- Pt3Ge2 (Pnma), interstitial Li: r2SCAN binding energy of one added Li atom 0.31 eV, voltage for one added Li atom 0.31 V, volume that one added Li atom takes up 7.6 Å³, change of the cell's net moment with one Li atom added 0.00 μB